Simulation summary

Compound & Symmetry & Case & Method & Remark & Result \\
\hline
Y3Ni2Ge4 & C2/m & - & r2SCAN meta-GGA & - & enthalpy of formation -0.83 eV atom⁻¹ \\
Ba$_2$La$_2$O$_5$ & Pnma & mobile holes (h⁺) & r²SCAN + SOC & - & (PF/τ)_max (300 K) 28 ×10¹⁰ W/(m K² s); (PF/τ)_max (600 K) 45 ×10¹⁰ W/(m K² s); (PF/τ)_max (900 K) 53 ×10¹⁰ W/(m K² s) \\
As$_2$NiO$_6$ & P$\bar{3}$1m & temperature: 300 & Boltzmann equation in r²SCAN+U+rVV10 & without scattering by spins & r2SCAN+U+rVV10 mean lattice thermal conductivity κ$_l$ at room temperature 24.4 W m-1 K-1; lowest directional κ$_L$ at room temperature (r2SCAN+U, phonon BTE) 16.91 W m-1 K-1; r2SCAN+U Boltzmann-transport phonon thermal conductivity anisotropy factor (highest/lowest direction) at room temperature 1.67 \\
Be$_4$CdTe$_5$ & I$\bar{4}$m2 & ε = +1.6% along [001], all other strain components zero & DFT (PBEsol) & - & E$_{strain}$ 1.745 meV/atom; σ (uniaxial, tension positive) 1.437 GPa \\
O$_{12}$S$_3$Y$_2$(01$\bar{1}$2) surface & R$\bar{3}$c & top layer O, then SO$_2$, from the bulk band edges & HSE06 hybrid DFT & - & E$_{vac}$ − E$_{VBM}$ 9.33 eV \\
Ge$_3$S$_2$Se$_4$Sn$_3$ & P$\bar{3}$m1 & - & DFT (PBEsol) & - & second-order elastic constant C$_{44}$ 59.23 GPa; Poisson's ratio ν$_H$ in the Hill approximation 0.252; isotropic aggregate V$_P$ 4.353 km s⁻¹; shear sound speed (polycrystalline) 2.505 km s⁻¹; θ$_D$ from elastic constants 291.6 K \\
KO$_3$RbSi & Ama2 & - & r2SCAN meta-GGA & - & G-modulus 21 GPa; tensile modulus 56 GPa \\
KCoNpCl6 & P312 & - & r²SCAN+U+rVV10 & - & magnetic moment per atom 0.00 μB/atom \\
ZrCoRhSi2 & I-4m2 & - & r2SCAN meta-GGA & - & ⟨q$_{Bader}$⟩(Zr) 1.71 e; ⟨q$_{Bader}$⟩(Co) -0.38 e; ⟨q$_{Bader}$⟩(Rh) -1.49 e; ⟨q$_{Bader}$⟩(Si) 0.08 e \\
Ho3Ni6Si2 & Im-3m & - & r2SCAN meta-GGA & - & unscreened intraband plasma energy 1.52 eV; lowest plasmon energy 15.77 eV; −ε′/ε″ (633 nm) 0.44; percentage of solar radiation absorbed by an opaque slab 40 %; luminous transmittance T$_{lum}$ for a 10 nm thin film 21 %; average interband ε₂ between 800 and 2500 nm 43 \\
C$_3$HfTa$_2$V$_3$ & P3m1 & - & DFT (PBEsol) & - & D(E) averaged from about 0.2 eV below to about 0.2 eV above E$_F$ 0.616 states/eV per atom \\
Mn$_5$Si$_2$(001) surface & P4$_1$2$_1$2 & top layer Si (out of MnSi), then 2 Mn, MnSi, MnSi, 2 Mn, MnSi and 2 Mn & r2SCAN meta-GGA & - & workfunction 4.43 eV \\
LaCeTi2O6 & Pmn21 & - & r²SCAN+U & - & EFG tensor eigenvalue V$_{zz}$ for La -10.2 ×10²¹ V/m²; EFG asymmetry (La) 0.67; La quadrupolar coupling constant C$_Q$ (absolute value) 51.0 MHz; highest NQR transition frequency for La 10.4 MHz; EFG tensor eigenvalue V$_{zz}$ for Ti 6.35 ×10²¹ V/m²; EFG asymmetry (Ti) 0.71 \\
CsGdZnSe3 & Cmcm & - & r²SCAN+rVV10 & - & magnetic moment per atom 0.00 μB/atom \\
B$_4$CaRh & Cmmm & - & r2SCAN meta-GGA & - & G-modulus 166 GPa; tensile modulus 387 GPa; Poisson's ratio (μ) 0.17; mass density 5.09 g/cm3; bulk modulus −V(∂P/∂V) 195 GPa; universal anisotropy index A^U 0.07 \\
glassy 34.2Ta$_2$O$_5$·65.8SiO$_2$ & - & - & r²SCAN with HSE06's shift & a learned potential made the glass & calculated band gap energy by the Tauc method 5.050 eV; n(633 nm) 1.762 \\
Fe$_4$Mn$_5$O$_{12}$ & P$\bar{1}$ & - & r²SCAN+U & - & average Bader volume of Mn 10.2 Å3; average Bader volume of Fe 7.7 Å3; average Bader volume of O 12.7 Å3 \\
ThTe3 & P21/m & - & r²SCAN+rVV10 & - & average phonon frequency of the Th atoms 97 cm-1; average phonon frequency of the Te atoms 97 cm-1 \\
orthorhombic CaSbO$_{2}$At & Cmcm & - & r2SCAN meta-GGA & - & shortest Sb–O distance 2.12 Å; shortest Ca–O distance 2.38 Å; shortest Ca–At distance 3.46 Å \\
BaTe$_4$Y$_2$ & Pnma & Te self-interstitial (Te$_{i}$), at the allowed chemical potentials that minimize its formation energy & r²SCAN+rVV10 with HSE06 band edges & further charges may be stable & formation energy ΔE$_f$ with the Fermi level at the center of the bandgap 1.34 eV \\
GeV$_7$(101) surface & I4/mmm & top layer a half layer of Ge, then V & r2SCAN meta-GGA & - & E$_{surf}$ 2.47 J/m^2 \\
C$_2$SiTi & P$\bar{4}$m2 & ε = +2.4% along [100], all other strain components zero & SCAN+rVV10 & - & E$_{strain}$ 7.173 meV/atom; σ (uniaxial, tension positive) 8.324 GPa \\
BBa$_2$HN$_2$ & Pnma & - & HSE06 hybrid DFT & - & calculated direct gap E$_g$^dir 3.42 eV; calculated band gap with SOC 3.42 eV \\
Ca$_2$CdSb$_2$ & Cmc2$_1$ & - & r²SCAN+rVV10 & - & ⟨q$_{Bader}$⟩(Ca) 1.41 e; ⟨q$_{Bader}$⟩(Cd) 0.10 e; ⟨q$_{Bader}$⟩(Sb) -1.46 e \\
Fe2Ni9Ga & P4/mmm & - & r2SCAN meta-GGA & - & local magnetic moment on Fe 3.19 μ_B \\
La3Ag2Zn2Si4 & Immm & - & r2SCAN meta-GGA & - & Si–Si nearest-neighbor distance 2.38 Å; shortest Zn–Si distance 2.39 Å; shortest Ag–Si distance 2.61 Å; shortest La–Zn distance 3.22 Å; shortest La–Si distance 3.24 Å \\
InO$_4$Ru & P2/c & temperature: 600 K & r2SCAN meta-GGA & - & third-order anharmonic force in classically sampled thermal configurations as a percent of the harmonic force 21; Γ$_{4ph}$ as a percentage of Γ$_{total}$ for heat-carrying phonons 8; wave-like tunneling share of κ$_L$ in percent 7 \\
Hf2ON2 & C2/m & - & r2SCAN meta-GGA & - & m*$_{DOS}$ (electrons) 1.1 mₑ; CB effective density of states at room temperature 2.7e+19 cm^-3; energy separation to the next conduction band 0.80 eV; hole effective mass m$_h$* 1.1 mₑ; valence-band density-of-states effective mass 2.6 mₑ; valence-band effective DOS at room temperature 1.1e+20 cm^-3 \\
Ge$_3$LaSc & P6$_3$/mmc & - & r2SCAN meta-GGA & - & logarithmic volume derivative of the magnetic moment -0.23; bulk modulus −V(∂P/∂V) 79.1 GPa \\
PtTaZr$_2$ & P4/mmm & - & r2SCAN meta-GGA & - & shortest Zr–Pt distance 2.90 Å; shortest Zr–Ta distance 2.95 Å \\
ordered CuMg$_{14}$In$_{0.5}$Al$_{0.5}$O$_{16}$ & Cmmm & temperature: 300, carriers: electrons, doping: 19 & AMSET in r²SCAN & - & electron mobility at room temperature (AMSET) 148 cm² V⁻¹ s⁻¹; AMSET-predicted Seebeck coefficient α at room temperature for 10¹⁹ cm⁻³ electron doping -150 μV K⁻¹; AMSET power factor at room temperature and optimal electron doping 3.8 μW/(cm K²) \\
As$_4$Ta$_5$ & I4/m & - & r2SCAN meta-GGA & - & wavenumber shift per unit pressure of the highest-lying mode 2.7 cm-1/GPa; Gruneisen parameter of the highest phonon mode 1.44; lowest mode gamma of vibrations at 50 cm-1 or higher 0.1; bulk modulus 137 GPa \\